With r2SCAN+rVV10, we obtain for CsPaPdTe₃ (space group P2₁/m) a total magnetization of 0.22 μB per formula unit.
With r2SCAN+rVV10, we obtain for Cl₆Cu₂Rb₂Tl (space group P1̄) a total magnetization of 1.00 μB per formula unit.
With r2SCAN+rVV10, we obtain for Ba₂In₂NSr₂ (space group I4₁/amd) (remark: the magnetic order is undecided) a magnetic moment of 0.66 μB/formula unit.
Calculations on Al₉Fe₆Ge (space group P4mm) with r2SCAN yield a net magnetic moment of 0.14 μB/formula unit.
Calculations on HgPt (space group R3̄m) with r2SCAN yield a net moment of 0.00 μB/formula unit.
Calculations on BaCu₂Li₂Si₂ (space group R3̄m) with r2SCAN yield a net moment of 0.00 μB/formula unit.
With r2SCAN+rVV10, we obtain for CaLaNS (space group Pnma) a net magnetic moment of 0.00 μB per formula unit.
Calculations on Li4Mn3Fe3Nb2O16 (space group P1) with r2SCAN yield a total magnetic moment per formula unit of 1.00 μB.
Calculations on AgCoW₂ (space group Pmmm) with LAK (remark: another spin order may be lower) yield a total magnetic moment of 1.65 μB per formula unit.
Calculations on CdSTeZn (space group Pca2₁) with HSE06 yield a total spin moment of 0.00 μB/formula unit.
Calculations on Al₇CaGaMn₃Te₁₆ (space group P1) with r2SCAN yield a total spin moment of 0.00 μB per formula unit.
Calculations on Cd₈F₁₁Te₅Tl₅ (space group P4̄m2) with r2SCAN+rVV10 yield a magnetic moment of 0.00 μB/formula unit.